## monoclinic Ba2CeMnO5 (P2_1/c, No. 14)
r2SCAN+U results
density: 5.79 g/cm³
energy above competing phases: 22 meV/atom

## P4/mmm TiAl(110)/Fm-3m AgCl(100) interface
r2SCAN+rVV10 results
remark: this method failed a lab check: work of separation
work of separation: 1.80 J/m²

## triclinic Fe21Ga7O40 (P1, No. 1)
r2SCAN+U results
density: 5.20 g/cm³
energy above competing phases: 35 meV/atom

## orthorhombic CsTlGeCl5Br (Imm2, No. 44)
LDA results
calculated band gap: 1.54 eV